DFT results

* RhNiBa2 (space group No. 160): r²SCAN+rVV10 absorption of a small sphere in water (400 to 700 nm) 18 μm²/μm³, absorption of a small sphere in water (700 to 1350 nm) 6.7 μm²/μm³
* NiSc3C4 (space group No. 71): DFT-r2SCAN highest phonon energy 130 meV
* BeLiSb (space group No. 186): r²SCAN+rVV10 bulk modulus 59 GPa
* MgSnS2O8 (space group No. 12): DFT-r2SCAN (remark: has imaginary modes) most imaginary phonon frequency -81 cm-1, highest phonon frequency 1288 cm-1, highest longitudinal phonon frequency at gamma 1288 cm-1
* InRh8Y3 (space group No. 160): DFT-r2SCAN elastic constant (C11) 261 GPa, elastic constant (C12) 130 GPa, elastic constant (C13) 116 GPa, elastic constant (C33) 272 GPa, elastic constant (C44) 54.1 GPa, elastic constant (C14) -9.4 GPa
* V3GaZn2O8 (space group No. 148): r²SCAN+U bulk modulus 191 GPa
* Au2Pd8As (space group No. 123): DFT-r2SCAN colour CIELAB (L*) 82, colour CIELAB (a*) -1, colour CIELAB (b*) 4, colour CIELAB (C*) 4
* ordered SrMg0.5Hg1.5 (space group No. 8): MACE-MPA-0 (machine-learned potential) bulk modulus 25 GPa
* double perovskite IrMgGd2O6, interstitial He atom (He_i): DFT-r2SCAN change of the cell's net moment with one He atom added 0.00 μB
* Zn8Ag3Ca3 (space group No. 71): DFT-r2SCAN shear modulus 28 GPa, Young's modulus 73 GPa
* SnNa2I3Cl (space group No. 38): DFT-HSE06 energy of formation -1.19 eV per atom
* Cr2PrRbO8 (space group No. 164): DFT-r2SCAN (remark: 4f levels left out) calculated least direct gap 3.01 eV
* ordered YTe0.25Se0.75 (space group No. 194): r²SCAN+rVV10 band centre from the Fermi level (filled shells, Se 4p) -5.34 eV
* InAgBaTe3 (space group No. 11): r²SCAN+rVV10 bulk modulus 32 GPa
* Pm-3m TbMg(110) on F-43m BN(110): r²SCAN+rVV10 (remark: this method failed a lab check: work of separation) work of separation 1.65 J/m²
* TaNbCo4Mo2 (space group P-4m2), +1% biaxial strain in the (001) plane: DFT-r2SCAN volume 13.4 Å³ per atom
* NbSc2KO6 (space group No. 146): TASK (remark: doubtful) hole mass (harmonic mean over directions) 2.152 m_e
* GaNiCo2 (space group No. 123): PBEsol+DMFT largest lasting moment of a d shell in the paramagnet 0.977 μB, largest instantaneous moment of a d shell 1.633 μB, mass enhancement of the quasiparticles 2.608
* PdMnO6 (space group No. 1): r²SCAN+rVV10 log moment slope with log volume 0.15, hydrostatic bulk modulus 41.9 GPa
* CoCa5O6 (space group No. 12), for T = 300 K: r²SCAN+U lattice thermal conductivity (a) 3.8 W/(m K), lattice thermal conductivity (b) 4.1 W/(m K), lattice thermal conductivity (c) 3.8 W/(m K)
* rhombohedral CuLaO3, Cu-site Re (Re_Cu), substituted fraction x = 1/8: DFT-r2SCAN (remark: doubtful: two programs disagree under PBEsol) substitution energy -4.96 eV
* Ag2Mn2AlS6 (space group C2/m), at 300 K: DFT-r2SCAN (remark: metallic, and in good metals electrons carry most of the heat; the lattice part leaves out scattering by electrons, so may be too high) lattice thermal conductivity within one 100 nm grain (a) 1.4 W/(m K), lattice thermal conductivity within one 100 nm grain (b) 1.6 W/(m K), lattice thermal conductivity within one 100 nm grain (c) 0.62 W/(m K)
* m-hafnium oxide, H-N pair (H_i–N_i): PBE0 (remark: H_i–N_i(-2) can rearrange into a lower defect; the host may rearrange around H_i–N_i(-2); the host may rearrange around H_i–N_i(-4); H_i–N_i(-4) may not be converged; H_i–N_i can rearrange into a lower defect) transition level above valence band (-2/-4) 5.53 eV
* Sc2Se2S (space group C2/m), at 300 K: DFT-r2SCAN lattice thermal conductivity (a) 4.5 W/(m K), lattice thermal conductivity (b) 4.4 W/(m K), lattice thermal conductivity (c) 3.9 W/(m K)
* trigonal BaMg2Bi2 (0001)/orthorhombic ScAlN2 (010) [wurtzite (10-10)] interface, lattice match 2: r²SCAN+rVV10 with HSE06 band edges valence offset (film less substrate) 2.21 eV, conduction offset (film less substrate) -1.43 eV
* Li2ZnSnSe4 (space group Pc): DFT-r2SCAN (remark: signs depend on the cell's orientation) second-harmonic coefficient (d11) -27.4 pm/V, second-harmonic coefficient (d12) 12.1 pm/V, second-harmonic coefficient (d13) 9.36 pm/V, second-harmonic coefficient (d32) 4.85 pm/V, second-harmonic coefficient (d31) -3.47 pm/V, second-harmonic coefficient (d33) -0.64 pm/V
* alpha-AlF3 (space group R-3c): DFT-r2SCAN energy of formation -3.87 eV per atom [lab value: formation enthalpy -1504.1 kJ/mol (hexagonal, 298 K)]
* PuNi4 (space group C2/m): DFT-r2SCAN shear modulus 65 GPa, Young's modulus 171 GPa
* Zn4OS3 (space group P-43m), neutral Zn vacancy, Zn-rich: DFT-r2SCAN change of net moment 0.0 μB
* Zn2Ir2CoMnTa2 (space group No. 115): DFT-r2SCAN states at the Fermi level per eV per atom of its element (Ta 5d) 0.34, states at the Fermi level per eV per atom of its element (Mn 3d) 0.70, states at the Fermi level per eV per atom of its element (Co 3d) 0.14, states at the Fermi level per eV per atom of its element (Ir 5d) 0.20, states at the Fermi level per eV per atom of its element (Zn 3d) 0.008
* MnYGeO5 (space group No. 2): r²SCAN+U nearest neighbours (Ge–O) 1.74 Å, nearest neighbours (Mn–O) 1.86 Å, nearest neighbours (Y–O) 2.21 Å
* ScNiSn (space group P-62m), dilute Al solute: DFT-r2SCAN (remark: it replaces Sn) heat of solution at saturation 0.30 eV, change of volume -5.6 Å³ per solute atom